Computed values

* rhombohedral Pb₂SbBr (R3̄m, #166): r²SCAN enthalpy of formation -0.51 eV/atom
* monoclinic Cs₄GeTe₆ (P2₁/c, #14): HSE theoretical energy band gap 1.67 eV
* Hf2VFe3 (R-3m): r²SCAN elastic constant C11 268 GPa, elastic constant C12 69.7 GPa, elastic constant C13 75.0 GPa, elastic constant C33 234 GPa, elastic constant C44 68.1 GPa, elastic constant C14 7.2 GPa
* orthorhombic Ba₃SnTeS₄ (Cmcm, #63), 119Sn Mössbauer resonance: r²SCAN+rVV10 Sn Mössbauer shift δ (w.r.t. CaSnO₃ or SnO₂) 1.19 mm/s, quadrupole splitting ΔE_Q of Sn -0.15 mm/s, electric field gradient V_zz at Sn 1.75 ×10²¹ V/m², Sn-site field-gradient asymmetry parameter 0.53
* monoclinic KAc₂NbO₆ (C2/m, #12): r²SCAN number of electrons in occupied 3p states per K atom 5.9, DOS-weighted average of E − E_VBM over occupied K 3p states -12.36 eV, number of electrons in occupied 6d states per Ac atom 1.1, DOS-weighted average of E − E_VBM over occupied Ac 6d states -2.00 eV, number of electrons in occupied 5f states per Ac atom 0.4, DOS-weighted average of E − E_VBM over occupied Ac 5f states -1.36 eV
* Hf2ON2 (P1): r²SCAN elastic constant C44 112 GPa, elastic constant C55 106 GPa, elastic constant C66 105 GPa, elastic constant C14 0.1 GPa, elastic constant C15 0.7 GPa, elastic constant C16 -0.2 GPa
* marcasite-type ruthenium ditelluride (Pnnm, #58): r²SCAN number of electrons in occupied 4d states per Ru atom 7.5, DOS-weighted average of E − E_VBM over occupied Ru 4d states -2.32 eV, number of electrons in occupied 5s states per Te atom 1.8, DOS-weighted average of E − E_VBM over occupied Te 5s states -12.02 eV, number of electrons in occupied 5p states per Te atom 4.0, DOS-weighted average of E − E_VBM over occupied Te 5p states -3.90 eV
* rhombohedral Sr₂Al₃Ge (R3̄m, #166): GGA-PBEsol lowest Γ-point phonon frequency excluding acoustic modes (imaginary reported as negative) 108.0 1/cm, basal-plane ρ_e-ph at 300 K 29.96 uOhm cm, c-axis ρ_e-ph at 300 K 33.81 uOhm cm, electronic mean free path at T = 300 K 6.097 nm
* tetragonal Y₅Ag₂Bi (I4/mcm, #140): r²SCAN Y 4d PDOS at E_F (states/eV/Y atom) 1.11, Ag 4d PDOS at E_F (states/eV/Ag atom) 0.063, Bi 6s PDOS at E_F (states/eV/Bi atom) 0.015, Bi 6p PDOS at E_F (states/eV/Bi atom) 0.12
* YMnCuGe2 (I-4m2): r²SCAN average partial charge on yttrium by Bader partitioning 1.70 e, average partial charge on manganese by Bader partitioning 0.48 e, average partial charge on copper by Bader partitioning -0.22 e, average partial charge on germanium by Bader partitioning -0.98 e
* cubic Rb₂KAlH₆ (Fm3̄m, #225): r²SCAN mean atoms-in-molecules (AIM) basin volume for Rb 27.5 Å3, mean atoms-in-molecules (AIM) basin volume for K 20.3 Å3, mean atoms-in-molecules (AIM) basin volume for Al 4.7 Å3, mean atoms-in-molecules (AIM) basin volume for H 13.3 Å3
* monoclinic KNaRe₂O₈ (C2/m, #12): r²SCAN hull distance 50 meV atom⁻¹, E_coh per atom 5.28 eV/atom, ρ_calc 4.70 g/cm^3, E_form (SOC) -1.957 eV/atom
* monoclinic Pd₃SnO₈ (Pm, #6): r²SCAN bulk elastic modulus 159 GPa
* VRh (Cmmm): r²SCAN+SOC orbital moment μ_L of Rh for spins parallel to the a axis 0.002 μ_B, orbital magnetic moment of rhodium with spins along c 0.007 μ_B
* monoclinic rubidium tellurite (Rb₂TeO₃) (C2/m, #12): BSE on r²SCAN linear dichroism in O K-edge XAS 3.36 Mb, Bethe-Salpeter exciton binding energy E_b of the first O 1s absorption peak 2.7 eV
* triclinic NiFe₃V₂(PO₄)₆ (P1, #1): HSE theoretical energy band gap 1.79 eV